Task: estimate the r²SCAN and r²SCAN+rVV10 result for BaCaMgSbAs (space group No. 36) (remark: signs depend on the cell's orientation).
Answer: electrons' part of the Pockels coefficient (r33) 0.86 pm/V, electrons' part of the Pockels coefficient (r51) 0.88 pm/V, electrons' part of the Pockels coefficient (r13) 0.84 pm/V, electrons' part of the Pockels coefficient (r42) 0.04 pm/V and electrons' part of the Pockels coefficient (r23) 0.04 pm/V

Q: What does r2SCAN meta-GGA give for SrCaZnP2 (space group Cmc21) (remark: signs depend on the cell's orientation)?
A: The electrons' part of the Pockels coefficient (r33) is -0.34 pm/V, the electrons' part of the Pockels coefficient (r23) is -0.23 pm/V, the electrons' part of the Pockels coefficient (r13) is 0.16 pm/V, the electrons' part of the Pockels coefficient (r42) is -0.22 pm/V and the electrons' part of the Pockels coefficient (r51) is 0.16 pm/V.

Task: estimate the r2SCAN meta-GGA result for Ba2ScO3F (space group No. 107) (remark: signs depend on the cell's orientation).
Answer: electrons' part of the Pockels coefficient (r33) -0.52 pm/V, electrons' part of the Pockels coefficient (r51) -0.23 pm/V and electrons' part of the Pockels coefficient (r13) -0.22 pm/V

Task: estimate the r2SCAN meta-GGA result for Bi2GeO5 (space group No. 8) (remark: signs depend on the cell's orientation).
Answer: electrons' part of the Pockels coefficient (r11) -1.21 pm/V, electrons' part of the Pockels coefficient (r33) -2.04 pm/V, electrons' part of the Pockels coefficient (r42) 0.24 pm/V, electrons' part of the Pockels coefficient (r31) 0.50 pm/V, electrons' part of the Pockels coefficient (r62) 0.09 pm/V and electrons' part of the Pockels coefficient (r13) 0.49 pm/V

Q: What does r²SCAN and r²SCAN+rVV10 give for monocarboaluminate (Ca4Al2(CO3)(OH)12·5H2O) (remark: signs depend on the cell's orientation)?
A: The electrons' part of the Pockels coefficient (r53) is 0.15 pm/V, the electrons' part of the Pockels coefficient (r11) is -0.26 pm/V, the electrons' part of the Pockels coefficient (r61) is -0.12 pm/V, the electrons' part of the Pockels coefficient (r12) is -0.11 pm/V, the electrons' part of the Pockels coefficient (r52) is -0.05 pm/V and the electrons' part of the Pockels coefficient (r22) is -0.01 pm/V.

Task: estimate the r2SCAN meta-GGA result for lanthanum zirconate (space group No. 36) (remark: signs depend on the cell's orientation).
Answer: electrons' part of the Pockels coefficient (r13) 0.20 pm/V, electrons' part of the Pockels coefficient (r23) 0.05 pm/V, electrons' part of the Pockels coefficient (r51) 0.21 pm/V, electrons' part of the Pockels coefficient (r33) -0.24 pm/V and electrons' part of the Pockels coefficient (r42) 0.05 pm/V

Q: What does r²SCAN and r²SCAN+rVV10 give for Tl2ZnI4 (space group No. 4) (remark: signs depend on the cell's orientation)?
A: The electrons' part of the Pockels coefficient (r22) is 1.67 pm/V, the electrons' part of the Pockels coefficient (r32) is -0.66 pm/V, the electrons' part of the Pockels coefficient (r43) is -0.69 pm/V, the electrons' part of the Pockels coefficient (r12) is -0.34 pm/V, the electrons' part of the Pockels coefficient (r61) is -0.35 pm/V and the electrons' part of the Pockels coefficient (r52) is 0.04 pm/V.

Task: estimate the r2SCAN meta-GGA result for Zn2P2S7 (space group No. 5) (remark: signs depend on the cell's orientation).
Answer: electrons' part of the Pockels coefficient (r12) 2.80 pm/V, electrons' part of the Pockels coefficient (r61) 2.98 pm/V, electrons' part of the Pockels coefficient (r32) -1.98 pm/V, electrons' part of the Pockels coefficient (r43) -2.24 pm/V, electrons' part of the Pockels coefficient (r63) -0.89 pm/V and electrons' part of the Pockels coefficient (r22) 0.34 pm/V

Task: estimate the r2SCAN meta-GGA result for NbOF3 (space group P212121) (remark: signs depend on the cell's orientation).
Answer: electrons' part of the Pockels coefficient (r63) 0.10 pm/V, electrons' part of the Pockels coefficient (r52) 0.12 pm/V and electrons' part of the Pockels coefficient (r41) 0.10 pm/V

Task: estimate the r2SCAN meta-GGA result for GaTiSbO6 (space group P42nm) (remark: signs depend on the cell's orientation).
Answer: electrons' part of the Pockels coefficient (r33) -0.39 pm/V, electrons' part of the Pockels coefficient (r51) 0.07 pm/V and electrons' part of the Pockels coefficient (r13) 0.08 pm/V

Task: estimate the r2SCAN meta-GGA result for Pb4Zr3TiO12 (space group P1) (remark: signs depend on the cell's orientation).
Answer: electrons' part of the Pockels coefficient (r22) 1.14 pm/V, electrons' part of the Pockels coefficient (r61) 0.36 pm/V, electrons' part of the Pockels coefficient (r33) -0.57 pm/V, electrons' part of the Pockels coefficient (r12) 0.35 pm/V, electrons' part of the Pockels coefficient (r11) 0.18 pm/V and electrons' part of the Pockels coefficient (r32) 0.06 pm/V

Q: What does r²SCAN and r²SCAN+rVV10 give for Tl3SbS3 (space group No. 160) (remark: signs depend on the cell's orientation)?
A: The electrons' part of the Pockels coefficient (r51) is 0.45 pm/V, the electrons' part of the Pockels coefficient (r33) is -1.78 pm/V, the electrons' part of the Pockels coefficient (r13) is 0.39 pm/V and the electrons' part of the Pockels coefficient (r22) is 0.42 pm/V.

Q: What does r2SCAN meta-GGA give for Ge3Si13 (space group No. 1) (remark: signs depend on the cell's orientation)?
A: The electrons' part of the Pockels coefficient (r33) is 0.02 pm/V, the electrons' part of the Pockels coefficient (r22) is 0.01 pm/V, the electrons' part of the Pockels coefficient (r11) is 0.00 pm/V, the electrons' part of the Pockels coefficient (r43) is 0.01 pm/V, the electrons' part of the Pockels coefficient (r32) is 0.01 pm/V and the electrons' part of the Pockels coefficient (r13) is 0.00 pm/V.

Q: What does r2SCAN meta-GGA give for KBPO4F (space group No. 9) (remark: signs depend on the cell's orientation)?
A: The electrons' part of the Pockels coefficient (r53) is 0.32 pm/V, the electrons' part of the Pockels coefficient (r31) is 0.34 pm/V, the electrons' part of the Pockels coefficient (r21) is -0.41 pm/V, the electrons' part of the Pockels coefficient (r62) is -0.41 pm/V, the electrons' part of the Pockels coefficient (r42) is 0.17 pm/V and the electrons' part of the Pockels coefficient (r11) is -0.15 pm/V.

Task: estimate the r2SCAN meta-GGA result for Zn2GeSiAs4 (space group No. 82) (remark: signs depend on the cell's orientation).
Answer: electrons' part of the Pockels coefficient (r63) -3.97 pm/V, electrons' part of the Pockels coefficient (r41) -3.86 pm/V, electrons' part of the Pockels coefficient (r51) 0.23 pm/V and electrons' part of the Pockels coefficient (r13) 0.24 pm/V

Task: estimate the r2SCAN meta-GGA result for BaZrGe2O7 (space group No. 5) (remark: signs depend on the cell's orientation).
Answer: electrons' part of the Pockels coefficient (r43) -0.32 pm/V, electrons' part of the Pockels coefficient (r32) -0.34 pm/V, electrons' part of the Pockels coefficient (r41) 0.37 pm/V, electrons' part of the Pockels coefficient (r12) 0.02 pm/V, electrons' part of the Pockels coefficient (r52) 0.37 pm/V and electrons' part of the Pockels coefficient (r22) 0.40 pm/V